Simulation summary

olivine-type NaHoGeO4; r2SCAN; specific isochoric heat capacity c_v at T = 298 K 0.417 J/g·K